Computed values

| formula | symmetry | method | remark | result |
|---|---|---|---|---|
| BBe₃N₃ | P6₃/mmc | DFT (PBE) | - | volume of the unit cell (Z = 2) 108.6 Å³ |
| Ni₂Se₆Te | P-31m | TM | doubtful: it relaxed to a cell whose proportions differ from the given one's by over 8% | volume of the unit cell 188.7 Å³; number of atoms in the cell 9; volume per atom 20.97 Å³ |
| Co₂GeS₆Si | P4₂cm | DFT (r2SCAN) | - | volume of the unit cell 422.8 Å³; number of atoms in the cell 20 |
| moissanite-6H (CSi) | - | Tersoff (force field) | - | volume of the unit cell (12 atoms) 117.6 Å³ |
| Mg2La2CuAgP4 | Cm | r²SCAN+rVV10 | - | volume of the unit cell (20 atoms) 423.1 Å³; volume per atom 21.16 Å³ |
| Pd2HfIn | Fm-3m | r²SCAN+rVV10 | - | volume of the unit cell (16 atoms) 277.1 Å³ |
| MoSi | P2₁3 | DFT (r2SCAN) | - | volume of the unit cell 114.9 Å³; number of formula units Z 4 |
| Ga₃InO₆ | R3 | DFT (PBEsol) | - | volume of the unit cell (hexagonal axes) 312.9 Å³; number of formula units Z 3 |
| Ba2AuAs | Fm-3m | MS0 | - | volume of the unit cell 508.5 Å³; number of atoms in the cell 16; volume per atom 31.78 Å³ |
| SrCrF6 | Fm-3m | DFT (PBEsol) | - | volume of the unit cell (32 atoms) 598.7 Å³ |
| Hg₅SSe₄ | R3m | r²SCAN+rVV10 | - | volume of the unit cell (hexagonal axes) 849.0 Å³; number of formula units Z 3; volume per atom 28.30 Å³ |
| BaSrSn | P4/nmm | DFT (r2SCAN) | - | volume of the unit cell (Z = 2) 256.3 Å³ |
| CuMnNaSe₂ | P3m1 | DFT (r2SCAN) | - | volume of the unit cell 104.8 Å³; number of formula units Z 1 |
| Bi₂MgO₆ | P-31m | DFT (PBEsol) | - | volume of the unit cell (9 atoms) 116.8 Å³ |
| CdMgSSe | P3m1 | DFT (PBEsol) | - | volume of the unit cell 101.6 Å³; number of atoms in the cell 4 |
| NaO₄Re | P-1 | DFT (PBE) | - | volume of the unit cell (12 atoms) 296.2 Å³ |